Computed values

WSb2S (C2/m) / r2SCAN meta-GGA / real permittivity ε′ at 633 nm: 10 / absorptive part ε2 of the complex permittivity for 633 nm light: 13
KCuPaS4 (P2_1/m) / r2SCAN meta-GGA / real permittivity ε′ at 633 nm: 7.9 / absorptive part ε2 of the complex permittivity for 633 nm light: 9.8
FeCo2Al3 (P4/mmm) / r2SCAN meta-GGA / real permittivity ε′ at 633 nm: 2.8 / absorptive part ε2 of the complex permittivity for 633 nm light: 19
CaNiCuGa (R3m) / r2SCAN meta-GGA / real permittivity ε′ at 633 nm: -4.1 / absorptive part ε2 of the complex permittivity for 633 nm light: 8.4
BaAgIn2 (R-3m) / r2SCAN meta-GGA / real permittivity ε′ at 633 nm: -0.16 / absorptive part ε2 of the complex permittivity for 633 nm light: 8.7
Ta3W2Rh (P4/mmm) / r2SCAN meta-GGA / real permittivity ε′ at 633 nm: -3.6 / absorptive part ε2 of the complex permittivity for 633 nm light: 34
Ru3GaGe2 (P4/mmm) / r2SCAN meta-GGA / real permittivity ε′ at 633 nm: 7.2 / absorptive part ε2 of the complex permittivity for 633 nm light: 12
La3Pt2Zn2Si4 (Immm) / r2SCAN meta-GGA / real permittivity ε′ at 633 nm: 8.6 / absorptive part ε2 of the complex permittivity for 633 nm light: 17
Sc3Ru2RhGa3 (P-62m) / r2SCAN meta-GGA / real permittivity ε′ at 633 nm: 1.4 / absorptive part ε2 of the complex permittivity for 633 nm light: 16
Fe3Rh4Al (Pmmm) / r2SCAN meta-GGA / real permittivity ε′ at 633 nm: 4.3 / absorptive part ε2 of the complex permittivity for 633 nm light: 28
SrNb5O8 (P4/m) / r2SCAN meta-GGA / real permittivity ε′ at 633 nm: 11 / absorptive part ε2 of the complex permittivity for 633 nm light: 11
La3Mg2Zn7 (R-3m) / r2SCAN meta-GGA / real permittivity ε′ at 633 nm: -6.7 / absorptive part ε2 of the complex permittivity for 633 nm light: 19